Computed values

the platinum sulfide Pt$_{3}$S (I4/mmm) was studied in r²SCAN+rVV10, where its theoretical density equals 15.15 g/cc, its cohesive energy per atom equals 5.37 eV atom⁻¹ and its density of states at the Fermi energy equals 0.873 per eV per atom.
Within r²SCAN shifted to the HSE06 gap, Y(ClO4)3 (P63/m) is found to have a n(0) of 1.64, an electronic dielectric constant of 2.68, a refractive index at a wavelength of 589 nm of 1.65, a long-wavelength birefringence of 0.004, a double refraction for 589 nm light of 0.003 and an Abbe's number of 65.
Within r2SCAN, TiNb5Ru10B4 (P4/m) is found to have a mean imaginary part of the interband dielectric function from 800 to 2500 nm of 16.
the La-Pt-Ga-Al compound LaPt$_{4}$Ga$_{2}$Al (R$\bar{3}$m) was studied in r2SCAN (remark: metallic, and in good metals electrons carry most of the heat), where its bulk/shear modulus ratio equals 2.65, its longitudinal acoustic velocity equals 4.11 km s⁻¹, its S-wave velocity V$_{S}$ equals 2.06 km s⁻¹, its average speed of sound equals 2.31 km s⁻¹, its Debye temperature (Θ$_{D}$) equals 263 K and its κ$_{min}$ equals 0.67 W/m-K.
Within r²SCAN+rVV10, Ge$_{5}$Te$_{6}$ (R$\bar{3}$m) is found to have a density of states at the Fermi level of 0.50 per eV per atom.
W$_{2}$TeSe$_{3}$ (Pm) was studied in r²SCAN+rVV10, where its bulk modulus equals 45 GPa.
barium tetrafluorostannate (Amm2) was studied in r²SCAN + spin-orbit coupling, where its energy separation of the spin-split valence bands equals 0.00 meV, its spin-splitting energy ΔE (CB) equals 0.00 meV and its k-linear conduction-band spin-splitting coefficient equals 0.11 eV Å.
Within PET-OMat-S (machine-learned potential), the Co-Cu-Bi compound Co$_{3}$Cu$_{3}$Bi$_{2}$ (Amm2) is found to have a lowest Γ-point phonon frequency excluding acoustic modes (imaginary reported as negative) of 52.64 cm⁻¹.